Crystal	Space group	Method	Result
Sr2OSe	R-3m, no. 166	LDA	cell volume V (hexagonal axes, Z = 3) 263.2 Å³
Cu2RuO4	P2/m, no. 10	r2SCAN	unit cell volume (Z = 10) 751.1 Å³; volume per atom 10.73 Å³
Ca3SeO6	R-3, no. 148	HSE06	unit cell volume (hexagonal axes, Z = 3) 366.1 Å³
Pd2GeSi	Pmc21	PET-OMat-S (machine-learned potential)	cell volume 126.9 Å³; number of atoms in the cell 8
Mg7Se6Te	R3m, no. 160	MACE-MPA-0 (machine-learned potential)	unit cell volume (hexagonal axes) 1178 Å³; number of formula units Z 3
Cr2Si	Fddd	revTPSS	volume of the unit cell (Z = 8) 275.3 Å³
PbHgTe2	R-3m, no. 166	rSCAN	unit-cell volume (hexagonal axes, 12 atoms) 379.0 Å³
Heusler LiPd2Ge	Fm-3m, no. 225	AM05	conventional cell volume 214.9 Å³; number of formula units Z 4
Pd3Nb2Se8	Pbam, no. 55	PET-OMat-S+D3(BJ) (machine-learned potential)	cell volume V (26 atoms) 562.2 Å³
In8Ga2AsPSb8	C222, no. 21	r2SCAN	unit cell volume 1289 Å³; number of formula units Z 2
CoGe2Al6	P-62m, no. 189	LDA	unit cell volume 139.2 Å³; number of formula units Z 1
AgHg2AlSe3S	Cm, no. 8	r2SCAN	unit cell volume (16 atoms) 417.2 Å³